First-principles data

With HSE, we obtain for GdCrIrO6 in P-31c, No. 163 a calculated band gap of 0.88 eV.

Calculations on Cs2SrPb(CO3)TeF2 in P-6m2 with r²SCAN yield a density of 5.14 g/cm³ and a cohesive energy of 4.59 eV/atom.

Calculations on ordered Zr0.5Ti0.5O2 in P2/c, No. 13 with HSE yield a net moment of 0.00 μB per atom.

With r2SCAN+rVV10, we obtain for K2GaAsI6 in R3, No. 146 a band centre from the valence band top (filled shells, As 4s) of -11.52 eV, an electrons per atom (filled shells, As 4p) of 2.8, an electrons per atom (filled shells, I 5p) of 5.3 and a band centre from the valence band top (filled shells, I 5p) of -3.00 eV.